First-principles data

Q: What does r2SCAN give for Hf₃Zr₃FeAl₂ in P6̄2m?
A: The mean sphere-integrated spin moment per Fe atom is 1.34 Bohr magnetons.

Q: What does r2SCAN give for WMnAl in I4mm (remark: With all its spins parallel, the crystal lies 54 meV per spin above this order in r2SCAN, which is far more than in the model. So its spins don't follow the model, and none of these values can be relied on)?
A: The mean sphere-integrated spin moment per Mn atom is 0.61 Bohr magnetons.